First-principles data

InAsS2 [P-6m2, no. 187] by DFT-PBEsol -> unit cell volume (Z = 1) 87.34 Å³
V2MnCrO7 [C2, no. 5] by DFT (LDA) -> unit cell volume (22 atoms) 248.7 Å³, volume per atom 11.30 Å³
C16H16N2S4 [P-1, no. 2] by HSE06+D3 -> unit cell volume 416.1 Å³, number of atoms in the cell 38
Sn15Ca16SiO48 [P-1, no. 2] by r2SCANh -> unit cell volume 965.6 Å³, number of formula units Z 1, volume per atom 12.07 Å³
Au2NaRbSeS [Amm2, no. 38] by PBE0 -> unit cell volume 365.0 Å³, number of formula units Z 2
In4HgTe3 [Pmn2_1, no. 31] by r2SCAN+rVV10 -> unit cell volume 596.5 Å³, number of formula units Z 2
AlMg3Pd4 [Im-3m, no. 229] by EAM (force field) -> unit cell volume 278.8 Å³, number of formula units Z 2
tetragonal perovskite SnSrO3 by DFT-PBEsol -> unit cell volume 263.8 Å³, number of formula units Z 4
Ni2Mg4La [P4_2/mnm, no. 136] by DFT-r2SCAN -> unit cell volume (14 atoms) 280.3 Å³
TiMg2O4 [P4_122, no. 91] by DFT (LDA) -> unit cell volume 291.0 Å³, number of formula units Z 4
Pd7Se2 [P2_1/c, no. 14] by DFT-r2SCAN -> unit cell volume (Z = 2) 284.8 Å³, volume per atom 15.82 Å³
TiLiNO [Pmmn, no. 59] by DFT-r2SCAN -> unit cell volume 72.62 Å³, number of formula units Z 2, volume per atom 9.078 Å³
BiAu2Ba2 [Immm, no. 71] by r2SCAN+rVV10 -> unit cell volume 308.1 Å³, number of atoms in the cell 10
CdSe [P42/mnm] by PBEsol+D3(BJ) -> unit cell volume 228.2 Å³, number of atoms in the cell 8, volume per atom 28.53 Å³
geikielite (TiMgO3) by r2SCAN+rVV10 -> unit cell volume (hexagonal axes) 304.8 Å³, number of formula units Z 6, volume per atom 10.16 Å³
Rh2CaSi2 [I4/mmm, no. 139] by SevenNet-0 (machine-learned potential) -> unit cell volume 169.5 Å³, number of formula units Z 2